Simulation summary

compound  symmetry  theory  Nv at room temperature [per cm³]  E(VB) − E(VB−1) in the spin channel of the valence-band maximum [eV]  depth of the opposite-spin valence-band top below the VBM [eV]
Ba4FeGa2S6F4  Pnma  r2SCAN  1.2e+21  0.00  0.93
Ba₂Ni₂ClF₇  #11  r²SCAN+U  3.8e+20  0.04  0.01
Na2CaPuF8  I-4m2  r2SCAN  1.6e+21  0.16  1.79